Calculated properties

Crystal  Symmetry  Functional  Remark  Result
NaAt  Fm-3m, No. 225  r²SCAN+rVV10  -  formation energy relative to the convex hull 0.0 meV atom⁻¹; density 5.42 g/cm³; formation energy E_f calculated with spin–orbit coupling (SOC) -1.146 eV/atom
Cu2Fe3P6TeO24  P1, No. 1  r²SCAN+U  -  formation energy relative to the convex hull 60 meV atom⁻¹; density 3.63 g/cm³; formation energy E_f calculated with spin–orbit coupling (SOC) -1.975 eV/atom
C5H6O2  P2_12_12_1, No. 19  r²SCAN+rVV10  -  formation energy relative to the convex hull 209 meV atom⁻¹; crystal binding energy relative to isolated atoms 4.81 eV/atom; density 1.50 g/cm³
Tb4N2Se3  C2/m, No. 12  r2SCAN meta-GGA  4f levels left out  formation energy relative to the convex hull 0.0 meV atom⁻¹; density 7.18 g/cm³
Li2YbGeO2S2  C2, No. 5  r2SCAN meta-GGA  -  formation energy relative to the convex hull 117 meV atom⁻¹; crystal binding energy relative to isolated atoms 4.44 eV/atom; density 4.72 g/cm³; formation energy E_f calculated with spin–orbit coupling (SOC) -1.843 eV/atom
Li6Ge2O7  P2_1/c, No. 14  r2SCAN meta-GGA  -  formation energy relative to the convex hull 6 meV atom⁻¹; crystal binding energy relative to isolated atoms 4.61 eV/atom; density 3.31 g/cm³
MgNiP2O7  P-1, No. 2  r²SCAN+U  -  formation energy relative to the convex hull 34 meV atom⁻¹; density 3.55 g/cm³
SrCuPaS4  P2_1/m, No. 11  r2SCAN meta-GGA  -  formation energy relative to the convex hull 22 meV atom⁻¹; crystal binding energy relative to isolated atoms 5.08 eV/atom; density 5.48 g/cm³; formation energy E_f calculated with spin–orbit coupling (SOC) -1.673 eV/atom
MnTaO4  P-1  r²SCAN+U  -  formation energy relative to the convex hull 0.0 meV atom⁻¹; density 7.51 g/cm³; formation energy E_f calculated with spin–orbit coupling (SOC) -2.712 eV/atom
Cs2UNp2S6  C2/m, No. 12  r²SCAN+rVV10  -  formation energy relative to the convex hull 2 meV atom⁻¹; crystal binding energy relative to isolated atoms 5.17 eV/atom; density 5.45 g/cm³; formation energy E_f calculated with spin–orbit coupling (SOC) -1.875 eV/atom
Gd4Al4O11  P1, No. 1  r2SCAN meta-GGA  -  formation energy relative to the convex hull 76 meV atom⁻¹; crystal binding energy relative to isolated atoms 6.65 eV/atom; density 7.35 g/cm³
Th4PaO10  I4/m, No. 87  r2SCAN meta-GGA  -  formation energy relative to the convex hull 8 meV atom⁻¹; crystal binding energy relative to isolated atoms 8.02 eV/atom; density 10.07 g/cm³; formation energy E_f calculated with spin–orbit coupling (SOC) -4.112 eV/atom
Sr3As4S9  Pna2_1, No. 33  r2SCAN meta-GGA  -  formation energy relative to the convex hull 5 meV atom⁻¹; crystal binding energy relative to isolated atoms 3.76 eV/atom; density 3.58 g/cm³
Ti6ZnSb  Pm-3  r2SCAN meta-GGA  -  formation energy relative to the convex hull 28 meV atom⁻¹; crystal binding energy relative to isolated atoms 4.28 eV/atom; density 5.79 g/cm³; formation energy E_f calculated with spin–orbit coupling (SOC) -0.261 eV/atom
KTlPb2Cl6  R3  r²SCAN+rVV10  -  formation energy relative to the convex hull 56 meV atom⁻¹; crystal binding energy relative to isolated atoms 3.27 eV/atom; density 4.51 g/cm³; formation energy E_f calculated with spin–orbit coupling (SOC) -1.457 eV/atom
Na2CeYTe4  P2/m, No. 10  r²SCAN+rVV10  -  formation energy relative to the convex hull 4 meV atom⁻¹; crystal binding energy relative to isolated atoms 4.19 eV/atom; density 5.04 g/cm³; formation energy E_f calculated with spin–orbit coupling (SOC) -1.561 eV/atom